Simulation summary

| formula | symmetry | functional | atomic orbital magnetic moment (most magnetic element) [Bohr magnetons] |
|---|---|---|---|
| FeSnAl | I4mm, #107 | GGA-PBEsol | 0.043 |